{"compound": "In7GaSe8", "space_group": "R3m", "system": "sheet, 2 layers", "method": "rVV10", "cleaving energy [J m-2]": 0.3}